Computed values

ZnTiF6 (space group R-3), Ta on Ti's site, in the growth that favours it most
functional: r2SCAN with HSE06 band edges
remark: further charges may be stable; Its formation energy is below zero at every Fermi level, so either the crystal takes up this defect in bulk, or a competing phase that would limit it isn't listed
defect formation energy ΔHD,q (q = +1, EF = EV): -5.25 eV

rutile titanium dioxide (space group P42/mnm), Al at an interstitial site, at the chemical potential limit most favorable to the defect
functional: r2SCAN with HSE06 band edges
remark: further charges may be stable
defect formation energy ΔHD,q (q = +3, EF = EV): -7.94 eV
defect formation energy ΔHD,q (q = +2, EF = EV): -4.73 eV

ZrRhSb (space group F-43m), Sb vacancy, in the growth that favours it most
functional: r2SCAN with HSE06 band edges
defect formation energy ΔHD,q (q = -3, EF = EV): 6.96 eV

γ-bismuth triborate, O monovacancy, site 4e, (x, y, z) = (0.19, 0.53, 0.32), μ limit with the lowest defect E_form
functional: r2SCAN with HSE06 band edges
remark: further charges may be stable
defect formation energy ΔHD,q (q = +2, EF = EV): -4.20 eV
defect formation energy ΔHD,q (q = +1, EF = EV): -0.39 eV
defect formation energy ΔHD,q (q = 0, EF = EV): 3.15 eV

monoclinic Ge3SeS2 (space group P21/m), antisite Se on the S sublattice, site 2e, (x, y, z) = (0.73, 0.25, 0.95), μ limit with the lowest defect E_form
functional: r2SCAN+rVV10 with HSE06 band edges
defect formation energy ΔHD,q (q = 0, EF = EV): -0.02 eV

Ca2TiSnSi2O10 (space group P-1), Si vacancy, in the growth that favours it most
functional: r2SCAN with HSE06 band edges
remark: further charges may be stable
defect formation energy ΔHD,q (q = -2, EF = EV): 10.58 eV
defect formation energy ΔHD,q (q = -3, EF = EV): 13.10 eV
defect formation energy ΔHD,q (q = -4, EF = EV): 15.95 eV

gittinsite (CaZrSi2O7), antisite Zr on the Si sublattice, at the chemical potential limit most favorable to the defect
functional: r2SCAN with HSE06 band edges
defect formation energy ΔHD,q (q = +1, EF = EV): 0.38 eV
defect formation energy ΔHD,q (q = 0, EF = EV): 1.52 eV
defect formation energy ΔHD,q (q = -1, EF = EV): 7.47 eV
defect formation energy ΔHD,q (q = -2, EF = EV): 13.71 eV

orthorhombic CaY2O4 (space group Cmcm), O monovacancy, Wyckoff position 4c at (0, 0.47, 0.25), growth conditions giving the defect its lowest formation energy
functional: r2SCAN with HSE06 band edges
remark: further charges may be stable
defect formation energy ΔHD,q (q = +2, EF = EV): -6.60 eV
defect formation energy ΔHD,q (q = +1, EF = EV): -3.59 eV
defect formation energy ΔHD,q (q = 0, EF = EV): 0.82 eV